Simulation summary

According to r²SCAN, monoclinic MnFeGe₂ (C2/m) has an E_form of -0.04 eV per atom.

At the r2SCAN+rVV10 level, triclinic C₃₆H₂₆N₈ (P1̄) shows an E_form of 0.02 eV per atom.

At the r2SCAN+U+rVV10 level, monoclinic TiSbCO₅ (C2/m) shows an E_form of -1.99 eV per atom.

At the r²SCAN level, orthorhombic MgTeO₄ (Cmmm) shows an E_form of -1.75 eV per atom.

According to GGA-PBEsol, ZrGaSn2 (I4/mmm) has an E_form of -0.32 eV per atom.

According to PET-OMAD-S (machine-learned potential), rhombohedral PbHg₆Te₇ (R3m) has an E_form of -0.13 eV per atom.

According to rev-vdW-DF2, trigonal Bi₄As₂Se₃ (P3̄m1) has an E_form of -0.20 eV per atom.

At the LDA level, Ga2AlB2Sb5 (R3m) shows an E_form of 0.24 eV per atom.